Simulation summary

Sb2As3Se9 (P21/c)
functional: r2SCAN+rVV10
net magnetic moment per formula unit: 0.00 μB

KPuCO$_5$ (P6$_3$/mmc)
functional: mBEEF
remark: other calculations of this phase find no net moment
total spin moment: 3.00 μB/formula unit

Ge$_2$H$_3$Br$_2$ (R3)
functional: r2SCAN+D4
magnetic moment per formula unit: 0.00 μB

Fe$_5$PdPt$_6$ (Cmmm)
functional: r2SCAN
magnetic moment: 19.17 μB/formula unit

TmMgAg$_2$Zn$_2$ (C222$_1$)
functional: r2SCAN
remark: 4f moments left out
total spin moment: 0.00 μB per formula unit

LiFe$_2$Pd$_3$Al$_6$ (P$\bar{3}$m1)
functional: LDA
net magnetic moment: 0.00 μB/formula unit

Na$_3$Sm$_2$Tl$_4$ (P$\bar{3}$m1)
functional: r2SCAN
remark: 4f moments left out
magnetic moment: 0.00 μB/formula unit

MnPS$_3$ (C2/m)
functional: rSCAN
magnetic moment per formula unit: 0.00 μB

TlCr5Se8 (C2/m)
functional: revTPSS
magnetic moment: 3.00 μB per formula unit

Pd15P2 (R-3)
functional: r2SCAN
magnetic moment: 0.00 μB per formula unit

Hf$_4$Ta$_2$AlC$_5$ (P6$_3$/mmc)
functional: r2SCAN
magnetic moment: 0.00 μB per formula unit

PaVO$_5$ (Pbcm)
functional: r2SCAN+rVV10
total magnetic moment: 0.00 μB/formula unit